Computed values

We ran r²SCAN on MoRuB (Pmma, No. 51) and found that its volume of the unit cell (Z = 6) is 207.0 Å³.
We ran PET-OMAD-S (machine-learned potential) on Ta₄AsP₃ (C2, No. 5) and found that its unit cell volume is 253.7 Å³ and its number of formula units Z is 2.
We ran GGA-PBEsol on SrCoCO₂ (P4/mmm, No. 123) and found that its cell volume V is 56.59 Å³ and its number of atoms in the cell is 5.
When HgBe₂SSe₂ (P3m1, No. 156) is calculated with GGA-PBEsol, the conventional cell volume (Z = 1) is 115.9 Å³.
When NiPt₆Al (Fmmm, No. 69) is calculated with r²SCAN, the unit cell volume (Z = 4) is 466.6 Å³.
We ran MACE-MPA-0 (machine-learned potential) on Ag2CdSiO4 (I-4) and found that its unit cell volume is 222.1 Å³ and its number of atoms in the cell is 16.
We ran PET-MAD-S 1.6 (machine-learned potential) on Cd₂Mg₂SSe₃ (Amm2, No. 38) and found that its volume of the conventional unit cell is 424.8 Å³ and its number of formula units Z is 2.
When LiF (Fm-3m) is calculated with r²SCAN, the cell volume V (Z = 4) is 63.00 Å³.
We ran r²SCAN on YAlO3 (Imma) and found that its volume of the unit cell (Z = 4) is 202.4 Å³ and its volume per atom is 10.12 Å³.
When Ba₂PbO₃ (Cm, No. 8) is calculated with r²SCAN, the cell volume (Z = 2) is 246.6 Å³.
When 1T-hafnium(IV) selenide (P3̄m1, No. 164) is calculated with rVV10, the volume of the conventional unit cell (Z = 1) is 77.33 Å³ and the volume per atom is 25.78 Å³.
When PtAuAl₄ (P4/mmm, No. 123) is calculated with r²SCAN, the unit-cell volume (6 atoms) is 106.0 Å³.
We ran optB88-vdW on IrPd₂Al₄ (Cmmm, No. 65) and found that its volume of the conventional unit cell is 221.5 Å³, its number of formula units Z is 2 and its volume per atom is 15.82 Å³.
When InAl₄As₄Sb (Imm2, No. 44) is calculated with GGA-PBEsol, the cell volume is 502.6 Å³, the number of atoms in the cell is 20 and the volume per atom is 25.13 Å³.
When Rb₂CuI₂Cl₂ (Cmce, No. 64) is calculated with r2SCAN+U+rVV10, the conventional cell volume is 919.5 Å³ and the number of atoms in the cell is 28.
When CaPb3 (Pm-3m) is calculated with r2SCAN+rVV10, the unit cell volume is 116.1 Å³, the number of formula units Z is 1 and the volume per atom is 29.02 Å³.
When L12 lanthanum tristannide (Pm3̄m, No. 221) is calculated with PET-OMat-S (machine-learned potential), the unit-cell volume is 111.8 Å³ and the number of atoms in the cell is 4.
When BaCa₄Cd (P4/mmm, No. 123) is calculated with GGA-PBEsol, the volume of the conventional unit cell (Z = 1) is 231.4 Å³.
When CsNa₂SbSe₄ (I4̄2m, No. 121) is calculated with GGA-PBEsol, the cell volume is 526.4 Å³ and the number of formula units Z is 2.
When NiPt3S4 (P42/m) is calculated with r²SCAN, the unit cell volume is 265.0 Å³ and the number of formula units Z is 2.
We ran HSE06 on Na₃AgS₂ (R3̄c, No. 167) and found that its unit cell volume (hexagonal axes, 36 atoms) is 845.6 Å³.
We ran HSE06 on Li₂₀Sr₁₀GeSi₈O₃₆(O₂)₂ (P1, No. 1) and found that its conventional cell volume (Z = 1) is 900.6 Å³.
When ScAu (Pmma) is calculated with HSE06, the unit cell volume is 78.10 Å³, the number of atoms in the cell is 4 and the volume per atom is 19.53 Å³.
We ran optB86b-vdW on demicheleite-(Br) (bismuth thiobromide) (Pnma, No. 62) and found that its unit cell volume (12 atoms) is 327.5 Å³ and its volume per atom is 27.29 Å³.